r2SCAN+rVV10 run on Ac3 Cs4 Nd1 S8 in R3̄m finished: field gradient Vzz (Ac) = 16.6 ×10²¹ V/m², field gradient's asymmetry (Ac) = 0.21
DFT (r2SCAN) run on ZrNbZn17 in R3m finished: field gradient Vzz (Zr) = 2.61 ×10²¹ V/m², field gradient's asymmetry (Zr) = 0.00, quadrupole coupling size (Zr) = 11.1 MHz, highest NQR line (Zr) = 3.33 MHz, field gradient Vzz (Nb) = 2.75 ×10²¹ V/m², field gradient's asymmetry (Nb) = 0.00
r2SCAN+rVV10 run on Al1 P2 Rb3 in Ibam finished: field gradient Vzz (Al) = -0.41 ×10²¹ V/m², field gradient's asymmetry (Al) = 0.56, quadrupole coupling size (Al) = 1.46 MHz, highest NQR line (Al) = 0.416 MHz, field gradient Vzz (P) = -3.76 ×10²¹ V/m², field gradient's asymmetry (P) = 0.09
DFT (r2SCAN) run on Ni7 P2 Ta1 in I4/mmm finished: field gradient Vzz (Ta) = 4.80 ×10²¹ V/m², field gradient's asymmetry (Ta) = 0.00, quadrupole coupling size (Ta) = 368 MHz, highest NQR line (Ta) = 78.8 MHz, field gradient Vzz (P) = 2.61 ×10²¹ V/m², field gradient's asymmetry (P) = 0.00
DFT (r2SCAN) run on Nb2 O4 Sr1 in Pbcm finished: field gradient Vzz (Sr) = -14.4 ×10²¹ V/m², field gradient's asymmetry (Sr) = 0.43, quadrupole coupling size (Sr) = 106 MHz, highest NQR line (Sr) = 17.4 MHz
DFT (r2SCAN) run on Ag3 Cl2 F6 Re1 in C2/m finished: field gradient Vzz (Re) = 30.2 ×10²¹ V/m², field gradient's asymmetry (Re) = 0.21, quadrupole coupling size (Re) = 1417 MHz, highest NQR line (Re) = 422 MHz, field gradient Vzz (Cl) = 8.56 ×10²¹ V/m², field gradient's asymmetry (Cl) = 0.93
r2SCAN+U run on Co3 H2 Na1 O12 P3 in C2/c finished: field gradient Vzz (Na) = 1.17 ×10²¹ V/m², field gradient's asymmetry (Na) = 0.93, quadrupole coupling size (Na) = 2.95 MHz, highest NQR line (Na) = 1.67 MHz, field gradient Vzz (H) = 1.51 ×10²¹ V/m², field gradient's asymmetry (H) = 0.31
r2SCAN+U run on BiCoPa2O8 in I-4 finished: field gradient Vzz (Bi) = 11.2 ×10²¹ V/m², field gradient's asymmetry (Bi) = 0.00, quadrupole coupling size (Bi) = 114 MHz, highest NQR line (Bi) = 19.0 MHz, field gradient Vzz (Co) = -17.5 ×10²¹ V/m², field gradient's asymmetry (Co) = 0.00